DFT results

compound	method	remark	result
cubic DyH2 (110) on top of cubic Lu2Ti2O7 (110)	r2SCAN+rVV10	this method failed a lab check: work of separation	ideal work of separation 1.92 J/m²
cubic FeRh (100) on top of tetragonal CoPt (001)	r2SCAN+rVV10	-	ideal work of separation 4.32 J/m²; shortest interatomic distance across the interface 2.28 Å; V_CPD -0.875 eV